DFT results

V$_2$AlLaO$_8$ (P-3m1, trigonal)
functional: r²SCAN
electron density of states mass: 18 m_e
effective density of conduction states at 300 K: 1.8e+21 per cm³
distance to the next conduction band: 0.00 eV
hole mass: 2.0 m_e
hole density of states mass: 3.3 m_e
effective density of valence states at 300 K: 1.5e+20 per cm³

GaGeBr$_3$ (Cmcm, orthorhombic)
functional: HSE
calculated band gap: 2.44 eV

manganese monoselenide (P-3m1, trigonal), under biaxial strain of +2% in the (0001) plane
functional: PBEsol+DMFT
calculated band gap: 2.27 eV
measured: unstrained MnSe (NaCl type, Fm-3m): band gap 2.5 eV

SrCuIn2 (Cmcm)
functional: r²SCAN
reflectance (450 nm): 56 %
reflectance (550 nm): 55 %
reflectance (633 nm): 54 %
reflectance (650 nm): 53 %

CrZr$_{10}$Sb$_5$ (I422, tetragonal)
functional: r²SCAN
sizes of spin moments (with spin-orbit coupling, Cr): 3.08 μB

Sn$_2$CaN$_2$ (R-3m, rhombohedral), calculated at 300 K
functional: r2SCAN+rVV10
lattice thermal conductivity: 11 W/(m K)
isotopically pure lattice thermal conductivity: 12 W/(m K)
lattice thermal conductivity in 100 nm grains: 7.2 W/(m K)
lattice thermal diffusivity: 5.7 mm²/s
isochoric heat capacity: 1.94 MJ/(m³ K)
heat capacity weighted anharmonic linewidth percent of frequency: 1.8

beta-molybdenum digermanide (I4/mmm, tetragonal)
functional: r²SCAN
percent change of axes for 1 percent of volume (a): 0.34
percent change of axes for 1 percent of volume (c): 0.33

UPr$_2$Se$_5$ (Pnma, orthorhombic)
functional: r2SCAN+rVV10 shifted to the HSE06 gap
remark: 4f levels left out
calculated onset above band gap: 0.05 eV
onset of direct absorption at 10 per μm: 2.75 eV
direct absorption at 589 nm: 4.5 per μm
efficiency of an ideal solar cell 0.5 μm thick by direct absorption: 28.2 %

HfO$_2$(101) (tetragonal zirconia type) with an Ag(001) overlayer
functional: r2SCAN+rVV10
spacing: 2.16 Å

ScSbS$_3$ (P2$_1$/m, monoclinic), holes
functional: r2SCAN + spin-orbit coupling
remark: The undoped crystal's own electrons and holes change the coefficient by 10 μV/K or more up to 10¹⁸ per cm³ at 900 K, and the second set's often at heavier doping and lower temperature too. Those values hang on the gap, and on giving electrons and holes the same relaxation time. r2SCAN usually makes a gap too narrow. HSE06 gives these bands a gap of 1.31 eV
Seebeck coefficient at 300 K (doping 1e+18 per cm³): 447 μV/K
Seebeck coefficient at 300 K (doping 1e+19 per cm³): 252 μV/K
Seebeck coefficient at 300 K (doping 1e+20 per cm³): 89 μV/K
Seebeck coefficient at 300 K (doping 1e+21 per cm³): 20 μV/K

Ni$_{21}$B$_{20}$ (C2/m, monoclinic), (11-2) surface plane, ISPIN = 1
functional: r²SCAN
work function: 5.25 eV

α-elemental tin
functional: B3LYP
elastic constant C33: 60.8 GPa
elastic constant C44: 31.9 GPa
elastic constant C66: 31.9 GPa
measured: C44 36.2 GPa (semiconducting form)